Calculated properties

When MgZnO2 in P3m1 (T = 300 K) is calculated with r²SCAN, the cubic-to-harmonic force ratio in percent at classical thermal displacements is 20, the 4ph percentage of the scattering rate of heat-carrying modes is 7 and the coherence contribution to lattice thermal conductivity in percent is 0.00.
When PdZrF6 in R-3 (T = 300 K) is calculated with r²SCAN, the cubic-to-harmonic force ratio in percent at classical thermal displacements is 22, the 4ph percentage of the scattering rate of heat-carrying modes is 23 and the coherence contribution to lattice thermal conductivity in percent is 10.
We ran r²SCAN on Ru2Sb3P in Pm (at 600 K) and found that its cubic-to-harmonic force ratio in percent at classical thermal displacements is 19, its 4ph percentage of the scattering rate of heat-carrying modes is 7 and its coherence contribution to lattice thermal conductivity in percent is 2.
We ran r²SCAN on Ce2(CN2)NCl in Cmmm (at 300 K) and found that its cubic-to-harmonic force ratio in percent at classical thermal displacements is 16, its 4ph percentage of the scattering rate of heat-carrying modes is 16 and its coherence contribution to lattice thermal conductivity in percent is 5.
We ran r²SCAN on BaSr2F6 in I4/mmm (T = 300 K) and found that its cubic-to-harmonic force ratio in percent at classical thermal displacements is 21, its 4ph percentage of the scattering rate of heat-carrying modes is 9 and its coherence contribution to lattice thermal conductivity in percent is 5.
When Ba7Zr(BO3)6 in R-3 (T = 300 K) is calculated with r²SCAN, the cubic-to-harmonic force ratio in percent at classical thermal displacements is 14, the 4ph percentage of the scattering rate of heat-carrying modes is 16 and the coherence contribution to lattice thermal conductivity in percent is 33.
When BaAlGeF in P4/nmm (T = 300 K) is calculated with r²SCAN, the cubic-to-harmonic force ratio in percent at classical thermal displacements is 21, the 4ph percentage of the scattering rate of heat-carrying modes is 8 and the coherence contribution to lattice thermal conductivity in percent is 2.
We ran r²SCAN on PtSn4 in Ccce (T = 300 K) and found that its cubic-to-harmonic force ratio in percent at classical thermal displacements is 23, its 4ph percentage of the scattering rate of heat-carrying modes is 7 and its coherence contribution to lattice thermal conductivity in percent is 5.
We ran r²SCAN on BiRhTiO6 in P312 (T = 600 K) and found that its cubic-to-harmonic force ratio in percent at classical thermal displacements is 23, its 4ph percentage of the scattering rate of heat-carrying modes is 11 and its coherence contribution to lattice thermal conductivity in percent is 15.
We ran r²SCAN+rVV10 on Ba2BiFeS5 in Pnma (T = 300 K) and found that its cubic-to-harmonic force ratio in percent at classical thermal displacements is 20, its 4ph percentage of the scattering rate of heat-carrying modes is 5 and its coherence contribution to lattice thermal conductivity in percent is 9.
When Nd2AlO3N in I4mm (at 600 K) is calculated with r²SCAN, the cubic-to-harmonic force ratio in percent at classical thermal displacements is 15, the 4ph percentage of the scattering rate of heat-carrying modes is 15 and the coherence contribution to lattice thermal conductivity in percent is 15.